Simulation summary

r2SCAN predicts that Sc2IrO6 in P42/mnm (remark: without LO-TO splitting) has a highest-frequency Γ mode without LO–TO splitting of 783 1/cm.
r2SCAN gives CGeSi4 in Imm2 (remark: without LO-TO splitting) a highest-frequency Γ mode without LO–TO splitting of 595 1/cm.
PET-OMat-S (machine-learned potential) predicts that Cd7Se6Te in C2/m (remark: without LO-TO splitting) has a highest-frequency Γ mode without LO–TO splitting of 150 1/cm.
r2SCAN predicts that wurtzite-derived Mg2SbN3 (remark: without LO-TO splitting) has a highest-frequency Γ mode without LO–TO splitting of 747 1/cm.
PET-MAD-S 1.6 (machine-learned potential) gives InCuRu in No. 129 (remark: without LO-TO splitting) a highest-frequency Γ mode without LO–TO splitting of 256 1/cm.
PET-OMat-S (machine-learned potential) gives Mg3CdHf4Pd6 in Pm (remark: without LO-TO splitting) a highest-frequency Γ mode without LO–TO splitting of 285 1/cm.
PBEsol gives TiSiC2 in No. 26 (remark: doubtful: it relaxed to a cell whose proportions differ from the given one's by over 8%; without LO-TO splitting) a highest-frequency Γ mode without LO–TO splitting of 838 1/cm.
r2SCAN gives PrCuO2 in R-3m (remark: without LO-TO splitting) a highest-frequency Γ mode without LO–TO splitting of 664 1/cm.
PBEsol gives Bi3Au2 in No. 194 (remark: without LO-TO splitting) a highest-frequency Γ mode without LO–TO splitting of 121 1/cm.
PBEsol predicts that ZnMgSe2 in No. 115 (remark: without LO-TO splitting) has a highest-frequency Γ mode without LO–TO splitting of 303 1/cm.
MACE-MPA-0 (machine-learned potential) gives SnNb7 in No. 139 (remark: without LO-TO splitting) a highest-frequency Γ mode without LO–TO splitting of 201 1/cm.
r²SCAN+rVV10 predicts that Sr2CoI6 in No. 12 (remark: without LO-TO splitting) has a highest-frequency Γ mode without LO–TO splitting of 214 1/cm.
PBEsol gives BeGeSb2 in No. 122 (remark: without LO-TO splitting) a highest-frequency Γ mode without LO–TO splitting of 504 1/cm.
r²SCAN+rVV10 gives CrP2S7 in No. 5 (remark: without LO-TO splitting) a highest-frequency Γ mode without LO–TO splitting of 572 1/cm.
r2SCAN predicts that MgCa3F8 in No. 71 (remark: without LO-TO splitting) has a highest-frequency Γ mode without LO–TO splitting of 473 1/cm.
SOGGA gives Zr2TiCu in P4/mmm (remark: without LO-TO splitting) a highest-frequency Γ mode without LO–TO splitting of 243 1/cm.